First-principles data

A random alloy of In0.896Ga0.104Se (P-6m2) was studied in HSE06, where its calculated band gap with SOC equals 1.19 eV and its calculated E_g bowing factor equals 0.13 eV. Interstitial Si in Ba2SiSe4 (P21/m) (in the growth that favours it most) was studied in r2SCAN+rVV10 with HSE06 band edges, where its formation energy for E_F in the middle of the band gap equals 2.96 eV.